SrCuZn3 (C2/c), Na substituting for Sr, 1 in 6 by PBEsol → D(E) averaged from about 0.4 eV below to about 0.4 eV above E$_F$ 0.478 states/eV per atom
MnGaGe (P4/nmm), Re substituting for Ge, 1 in 8 by N12 → D(E) averaged from about 0.4 eV below to about 0.4 eV above E$_F$ 0.726 states/eV per atom, electron spin polarization in an energy window around E$_F$ -11.61 %, net μ$_{spin}$ per cell 13.75 Bohr magnetons, largest single-site spin moment (m$_{max}$) 2.225 Bohr magnetons